Q: What does r2SCAN+rVV10 give for Pt3AlO8 in R-3m?
A: The single-layer work function Φ is 7.76 eV, the net magnetic moment of the monolayer is 1 μB per formula unit, the monolayer thickness excluding van der Waals radii is 1.95 Å, the single-layer strain on separation from the parent crystal is -0.3 %, the stacking period per layer in the parent crystal is 4.27 Å and the shortest distance between atoms in adjacent layers is 2.93 Å.